Calculated properties

Task: estimate the PET-OMAD-S (machine-learned potential) result for trigonal ordered Cs1.5Rb0.5NaAs (space group P3m1).
Answer: lowest Γ-point phonon frequency excluding acoustic modes (imaginary reported as negative) 38.36 cm⁻¹